WMoS2Te2 (Cm) was studied in r2SCAN+D3(BJ), where its unit-cell volume equals 266.3 Å³, its number of formula units Z equals 2 and its volume per atom equals 22.19 Å³.

Zr<sub>2</sub>GeSiO<sub>8</sub> (#82) was studied in MACE-MPA-0 (machine-learned potential), where its unit cell volume equals 253.9 Å³ and its number of formula units Z equals 2.

Fe<sub>5</sub>Co<sub>4</sub>Al (#123) was studied in r2SCAN, where its volume of the conventional unit cell equals 114.7 Å³ and its number of formula units Z equals 1.

CaEuReH6 (F-43m) was studied in r2SCAN, where its unit-cell volume (36 atoms) equals 400.0 Å³.

PtNiGe<sub>2</sub> (#14) was studied in PET-OMat-S (machine-learned potential), where its cell volume V equals 244.1 Å³ and its number of atoms in the cell equals 16.

Within r2SCAN+rVV10, ScSb<sub>3</sub>Te<sub>6</sub> (#166) is found to have a cell volume V (hexagonal axes) of 1943 Å³ and a number of formula units Z of 6.

Within r2SCAN, La<sub>3</sub>ZrPd<sub>12</sub> (#123) is found to have a unit cell volume of 285.9 Å³, a number of formula units Z of 1 and a volume per atom of 17.87 Å³.

Within PBEsol+D3(BJ), Au2CdSiTe4 (I-42m) is found to have a unit cell volume (Z = 2) of 465.2 Å³.

Al2 Ga1 In1 Sb4 (Cm, No. 8) was studied in r2SCAN, where its unit cell volume equals 490.4 Å³ and its number of formula units Z equals 2.

Within rev-vdW-DF2, ordered SnSe<sub>0.25</sub>S<sub>0.75</sub> (#6) is found to have a cell volume V (8 atoms) of 202.5 Å³.

LiHgPO4 (Pnma) was studied in PBEsol, where its volume of the conventional unit cell equals 338.3 Å³, its number of formula units Z equals 4 and its volume per atom equals 12.08 Å³.

Within PET-OMAD-S (machine-learned potential), SrMgTe2 (R-3m) is found to have a volume of the conventional unit cell (hexagonal axes, 12 atoms) of 365.9 Å³.

Th<sub>2</sub>CuC<sub>2</sub> (#139) was studied in r2SCAN, where its unit-cell volume equals 179.5 Å³ and its number of formula units Z equals 2.

TaTi<sub>3</sub>Si<sub>3</sub>Ge (#6) was studied in PET-OMat-S (machine-learned potential), where its unit cell volume equals 122.7 Å³, its number of atoms in the cell equals 8 and its volume per atom equals 15.33 Å³.

Within vdW-DF-cx, CdBeSSe (#156) is found to have a volume of the unit cell of 82.23 Å³ and a number of formula units Z of 1.

Within MACE-MPA-0 (machine-learned potential), GeBi2Se2Te2 (Imm2) is found to have a volume of the unit cell of 451.9 Å³ and a number of atoms in the cell of 14.

Cs<sub>2</sub>NaTiCl<sub>6</sub> (#225) was studied in PBEsol, where its unit cell volume equals 1091 Å³, its number of formula units Z equals 4 and its volume per atom equals 27.29 Å³.

Within BEEF-vdW, NaMnSe<sub>2</sub> (#119) is found to have a conventional cell volume of 194.1 Å³ and a number of formula units Z of 2.

Na<sub>3</sub>BiSe<sub>4</sub> (#65) was studied in PBEsol, where its volume of the unit cell equals 401.1 Å³ and its number of atoms in the cell equals 16.

Within r2SCAN, AgAlSe<sub>2</sub> (#166) is found to have a volume of the unit cell (hexagonal axes) of 240.7 Å³, a number of atoms in the cell of 12 and a volume per atom of 20.06 Å³.

Within PBEsol, Cd<sub>4</sub>Sn<sub>3</sub>S<sub>2</sub>Te<sub>5</sub> (#8) is found to have a unit cell volume (28 atoms) of 837.5 Å³ and a volume per atom of 29.91 Å³.

TiAl2 (I41/amd) was studied in SevenNet-l3i5 (machine-learned potential), where its unit cell volume equals 382.7 Å³, its number of atoms in the cell equals 24 and its volume per atom equals 15.95 Å³.

Within HSE06, HfPt<sub>6</sub>Si<sub>4</sub> (#187) is found to have a unit-cell volume of 166.4 Å³ and a number of atoms in the cell of 11.

TlMgSbBr<sub>6</sub> (#149) was studied in vdW-DF3-opt2, where its unit cell volume (Z = 1) equals 305.2 Å³.